Compound & Symmetry & Functional & Result \\
\hline
Ba4IrS6 & R-3c & MACE-MPA-0 (machine-learned potential) & conventional cell volume (hexagonal axes) 1850 Å³; number of atoms in the cell 66; volume per atom 28.04 Å³ \\
MoAgF$_{8}$ & P4$_{2}$/m, no. 84 & r2SCAN+U & conventional cell volume 283.0 Å³; number of atoms in the cell 20; volume per atom 14.15 Å³ \\
Al$_{6}$Ag & R$\bar{3}$m, no. 166 & PET-MAD-S 1.6 (machine-learned potential) & conventional cell volume (hexagonal axes) 338.3 Å³; number of formula units Z 3; volume per atom 16.11 Å³ \\
NbTi$_{2}$H & I$\bar{4}$m2, no. 119 & r²SCAN & conventional cell volume 108.7 Å³; number of formula units Z 2 \\